Calculated properties

RPA+ on HSE06's orbitals run on KH (potassium hydride), Schottky defect pair, rock-salt finished: E_f (infinitely separated, fully charged defects) = 1.97 eV
r²SCAN run on a-HfO2, B_Hf, mean over sites, Fermi level at the valence band's top, against α-rhombohedral B and hcp Hf (remark: the same calculation in HSE06 failed its lab check; a learned potential made the glass) finished: defect formation enthalpy in charge state 0 = 6.37 eV, defect formation enthalpy in charge state -1 = 6.80 eV
r²SCAN run on a-Hf2Si2N2O5, Ag_i, Δμ_Ag = 0 (fcc Ag), εF = ε_VBM, site-averaged (remark: the same calculation in HSE06 failed its lab check in oxides; a learned potential made the glass) finished: defect formation enthalpy in charge state +2 = -0.40 eV, defect formation enthalpy in charge state +1 = -0.36 eV, defect formation enthalpy in charge state 0 = 2.30 eV, defect formation enthalpy in charge state -1 = 4.95 eV
r²SCAN run on a-SrTiO3, V_Sr, Δμ_Sr = 0 (fcc Sr), εF = ε_VBM, site-averaged (remark: the same calculation in HSE06 failed its lab check; a learned potential made the glass) finished: defect formation enthalpy in charge state 0 = 8.16 eV, defect formation enthalpy in charge state -1 = 9.17 eV, defect formation enthalpy in charge state -2 = 9.80 eV
HSE run on a-InGaZnO4, F_i, site-averaged, EF − E_VBM = 0, F2 molecules as the reservoir (remark: this method failed its lab check; a learned potential made the glass) finished: defect formation enthalpy in charge state -1 = 0.31 eV
r²SCAN run on a-La2O3, Ag_i, Δμ_Ag = 0 (fcc Ag), εF = ε_VBM, site-averaged (remark: the same calculation in HSE06 failed its lab check; a learned potential made the glass) finished: defect formation enthalpy in charge state +3 = -1.16 eV, defect formation enthalpy in charge state +2 = -0.59 eV, defect formation enthalpy in charge state +1 = -0.30 eV, defect formation enthalpy in charge state 0 = 2.20 eV, defect formation enthalpy in charge state -1 = 4.25 eV
HSE run on a-Al2HfO5, V_O, site-averaged, EF − E_VBM = 0, O2 molecules as the reservoir (remark: this method failed its lab check; a learned potential made the glass) finished: defect formation enthalpy in charge state +2 = -2.35 eV, defect formation enthalpy in charge state +1 = 2.00 eV, defect formation enthalpy in charge state 0 = 6.18 eV, defect formation enthalpy in charge state -1 = 11.34 eV, defect formation enthalpy in charge state -2 = 16.64 eV
HSE run on a-ZrO2, Cl_O, site average at EF = Ev, μ values from the Cl2 and O2 molecules (remark: this method failed its lab check; a learned potential made the glass) finished: defect formation enthalpy in charge state +1 = -0.81 eV
r²SCAN run on a-Ta2O5, C_i, site average, EF − EV = 0, C reference: graphite (remark: the same calculation in HSE06 failed its lab check; a learned potential made the glass) finished: defect formation enthalpy in charge state -2 = 9.92 eV, defect formation enthalpy in charge state -3 = 13.32 eV, defect formation enthalpy in charge state -4 = 16.06 eV
r²SCAN run on amorphous TiO2, Cl on O's site, mean over sites, Fermi level at the valence band's top, against Cl2 molecules and O2 molecules (remark: the same calculation in HSE06 failed its lab check; a learned potential made the glass) finished: defect formation enthalpy in charge state +1 = -0.03 eV, defect formation enthalpy in charge state 0 = 2.90 eV, defect formation enthalpy in charge state -1 = 5.73 eV
CCSD(T) embedded in RPA+ run on CsCl (cesium chloride), neutral V_Cl, CsCl-type, neutral charge state, unpaired electrons: 1 (remark: this method missed its lab check) finished: E_form vs. ½ Cl2(g) = 5.07 eV